Computed values

InW2O6 in Fm-3m; r²SCAN+rVV10; least plasma energy over polarisations 4.92 eV; ratio of the second-greatest to the greatest of the three principal plasma energies 1; share of sunlight that a flat surface absorbs 46 %; transmittance of daylight through a film 10 nm thick 77 %; plasmonic quality −ε1/ε2 at 633 nm 0.42; reflectance at 633 nm 44 %